First-principles data

| compound | space group | system | method | remark | formation energy with Fermi level at valence band top (charge +2) [eV] | formation energy with Fermi level at valence band top (charge -1) [eV] | formation energy with Fermi level at valence band top (charge -2) [eV] |
|---|---|---|---|---|---|---|---|
| SrSnO3 (strontium stannate) | Imma | missing Sr atom, in the growth that favours it most | r²SCAN with HSE06 band edges | The perfect crystal gains by a distortion that a defect or a carrier set off in another calculation, so it is probably unstable at 0 K, and these numbers are for the undistorted form | 3.06 | 5.08 | 6.31 |